First-principles data

crystal; symmetry; functional; result
strontium monosilicide; Cmcm; DFT (PBE); "cell volume 221.1 Å³; number of formula units Z 4"
LiCa₂Mg₃; P6₃/mmc; r2SCAN meta-GGA; "cell volume (12 atoms) 336.0 Å³; volume per atom 28.00 Å³"